DFT results

- hexagonal Ca2NiP2Zn (space group No. 187): DFT (PBE) cell volume 115.6 Å³, number of atoms in the cell 6
- monoclinic Ca3N6YZr2 (space group No. 12): DFT (r2SCAN) cell volume (24 atoms) 331.9 Å³
- romarchite (tin(II) oxide): rVV10 unit cell volume 74.86 Å³, number of formula units Z 2, volume per atom 18.71 Å³
- tetragonal La2MgPd4Si3 (space group No. 115): DFT (r2SCAN) cell volume V (10 atoms) 189.1 Å³
- tetragonal CuPtZr4 (space group No. 97): MACE-MPA-0 (machine-learned potential) cell volume V (12 atoms) 241.0 Å³, volume per atom 20.09 Å³
- rhombohedral BaPb3 (space group No. 166): DFT (r2SCAN) unit cell volume (hexagonal axes, 36 atoms) 1230 Å³, volume per atom 34.17 Å³
- SrPuN2 (space group P63/mmc): DFT (r2SCAN) conventional cell volume 131.7 Å³, number of atoms in the cell 8
- rhombohedral In4P3Sb (space group No. 160): rev-vdW-DF2 volume of the unit cell (hexagonal axes) 691.2 Å³, number of formula units Z 3
- orthorhombic GaLiSSe (space group No. 24): rSCAN unit-cell volume 344.7 Å³, number of formula units Z 4, volume per atom 21.54 Å³
- monoclinic ClI3Th (space group No. 14): r²SCAN+rVV10 volume of the conventional unit cell (20 atoms) 763.8 Å³
- orthorhombic O4PdPr2 (space group No. 64): DFT (r2SCAN) volume of the unit cell 413.6 Å³, number of atoms in the cell 28, volume per atom 14.77 Å³
- CrMoF7 (space group C2/c): r²SCAN+U+rVV10 unit-cell volume 514.8 Å³, number of formula units Z 4
- Ca2MgAg3 (space group P63/mmc): DFT (r2SCAN) volume of the unit cell (12 atoms) 272.9 Å³, volume per atom 22.74 Å³
- orthorhombic Cs2Mg3Te4 (space group No. 72): r²SCAN+rVV10 unit cell volume (36 atoms) 1345 Å³
- orthorhombic Co5Sc12Zn (space group No. 71): DFT (r2SCAN) cell volume V (36 atoms) 684.4 Å³
- RhPdAg4 (space group Pmmm): DFT-LDA unit-cell volume 91.67 Å³, number of formula units Z 1